First-principles data

## tetragonal Ag2GaAlS4 (I-4)
r2SCAN results
remark: signs depend on the cell's orientation
linear electrooptic coefficient r41 (ionic term): -1.29 pm/V
linear electrooptic coefficient r63 (ionic term): -1.32 pm/V
linear electrooptic coefficient r51 (ionic term): -0.06 pm/V
linear electrooptic coefficient r13 (ionic term): -0.04 pm/V

## V3Fe2Ga2 (R-3m)
r2SCAN results
remark: metallic, and in good metals electrons carry most of the heat
Pugh's ratio B/G: 1.79
longitudinal speed of sound: 5.47 km/s
transverse wave speed cT: 3.09 km/s
Debye sound velocity vD: 3.44 km/s
Debye temp.: 437 K
glass limit of κ_lat: 1.2 W/(m·K)

## tetragonal AuAg (I41/amd), started as I41/amd
PBEsol results
ΘD (elastic): 197.5 K

## MgSc2S4 thiospinel, holes
r2SCAN + spin-orbit coupling results
maximum S²σ/τ at 300 K for abs(S) ≥ 100 μV/K: 12 ×10¹⁰ W/(m K² s)

## tetragonal CuGa5S8 (P-42m)
HSE06 results
calculated bandgap energy: 2.2 eV
experimental value: CuGa5S8 (amorphous): band gap = 2.0 eV (film, spray-pyrolysed)

## monoclinic NaTlCrO4 (P21/m)
r2SCAN results
valence-band separation Ev1 − Ev2: 0.23 eV

## orthorhombic Mg2Pd2H (221) (Cmce)
r2SCAN results
work function Φ: 4.1 eV

## tetragonal GeSi2 (I-4m2), -2.4% uniaxial strain along [001]
PET-OMAD-S (machine-learned potential) results
strain energy Es: 3.277 meV/atom
uniaxial stress (+ tensile, − compressive): -2.035 GPa

## SrCa5S6 (C2/m), Co on Ca's site, site 4h at 0 0.17 0.5
r2SCAN with HSE06 band edges results
number of singly occupied orbitals in the +2 charge state: 1
number of singly occupied orbitals in the 0 charge state: 3
number of singly occupied orbitals in the -1 charge state: 2

## monoclinic Ca2AlGaNb2O10 (C2)
r2SCAN results
calculated Eg^dir: 3.668 eV

## orthorhombic Sb2GaP2As (Imm2), on the lattice of In2GaP2As
r2SCAN results
calculated bandgap energy: 0.0 eV

## RbInTe2 (I4/mcm)
HSE06 results
calculated bandgap energy: 1.9 eV

## tetragonal Ta4NiIr (I422)
r2SCAN results
EFG tensor eigenvalue Vzz for Ta: -9.35 ×10²¹ V/m²
asymmetry parameter of the electric field gradient at Ta: 0.86
abs(CQ) for Ta: 717 MHz
frequency of the uppermost Ta NQR line: 141 MHz
EFG tensor eigenvalue Vzz for Ni: 0.49 ×10²¹ V/m²
asymmetry parameter of the electric field gradient at Ni: 0.00

## CuCoTeO6 (Pc)
r2SCAN+U results
shear modulus G: 109 GPa
modulus of elasticity: 276 GPa
negative ratio of transverse to axial strain: 0.27
density: 6.40 g/cm3
bulk modulus B: 197 GPa
universal anisotropy: 1.8

## rhombohedral CdGa4Sb4Se (R3m)
r2SCAN+rVV10 results
calculated Eg (direct): 0.46 eV
bandgap calculated with spin–orbit coupling (SOC): 0.25 eV

## monoclinic K2(O2)F2 (P21/c)
HSE06 results
calculated bandgap energy: 3.9 eV

## beta-Si3N4 (P63/m), Ce-for-Si substitution, in the growth that favours it most
r2SCAN with HSE06 band edges results
remark: further charges may be stable
defect formation energy E^f for a mid-gap Fermi level: 4.40 eV

## PtSi on GaAs (110)
r2SCAN results
interfacial energy γ: 0.82 J m⁻²

## Pt8NiPd (P4/m), -1.6% biaxial strain in the (001) plane
HSEsol results
remark: doubtful
average volume per atom: 14 Å^3/atom

## tetragonal Ir4BeZn2Ga (P4/mmm)
PBEsol results
bulk modulus B: 247 GPa

## monoclinic HfO2 (P21/c), Sn on Hf's site next to interstitial N
HSE06 results
remark: Sn_Hf–N_i(+5) may not be converged; N_i can rearrange into a lower defect
complex binding energy for Sn_{Hf}[+] + N_{i}[3+] + h⁺ → (Sn_{Hf}-N_{i})[5+] (positive = bound): 0.67 eV

## hexagonal Sc2Co12Si7 (P-6)
r2SCAN results
largest on-site spin moment (sphere-integrated): 1.17 Bohr magnetons

## tetragonal BeZn4S5 (I-4m2), +2.4% biaxial strain in the (001) plane
PBEsol results
average volume per atom: 18 Å^3/atom

## orthorhombic InSbS3 (Pnma), S self-interstitial
HSE06 results
(2+/0) charge transition level above the VBM: 0.97 eV
(2+/0) charge transition level below the CBM: 1.17 eV

## tetragonal BaIr2GaP (I4mm)
r2SCAN results
CIELAB lightness: 71
a* value: 6
b* (CIELAB color): 3
C* value in CIELAB color space: 6

## monoclinic NaLaScSbO6 (001) (P21)
r2SCAN results
specific surface energy: 1.4 J m⁻²

## SnGe7B24 (Cm), (010) surface
r2SCAN results
specific surface energy: 2.1 J m⁻²

## orthorhombic Ag3Al5 (Fmm2)
PBEsol results
bulk modulus B: 99 GPa

## C18H4Cl4N4S4 (P-1)
HSE06+D3 results
calculated bandgap energy: 2.0 eV

## Sr5As2P6 (C2/m)
r2SCAN+rVV10 shifted to the HSE06 gap results
calculated blueshift of the absorption onset from the bandgap: 0.40 eV
energy at which direct absorption first reaches 10 per micrometre: 2.30 eV
α_dir(589 nm): 1.0 per μm
ideal solar cell efficiency η (thickness L = 0.5 μm, direct absorption): 17.2 %

## tetragonal Sr2Au3Ga4Sb (P-4m2)
r2SCAN results
g(EF): 0.31 per eV per atom

## orthorhombic BaSr2Sc6Zr6Sb6S3 (Pmmn)
r2SCAN results
bulk modulus B: 75 GPa